DFT results

With r2SCAN+SOC, we obtain for Si3Te4 (R-3m) (remark: doubtful) a mean density of states in a window of roughly ±0.2 eV centred on E_F of 0.442 states/eV per atom.
With r2SCAN+rVV10, we obtain for CdIn4Sb4Se (R3m) a ΔE_f of -0.29 eV/atom.
With r2SCAN+rVV10, we obtain for NiTe2Se2 (C2/m) a magnetic moment per atom of 0.05 μB/atom.
With r2SCAN, we obtain for Na2TaH6 (P-62m) a bulk modulus of 52 GPa.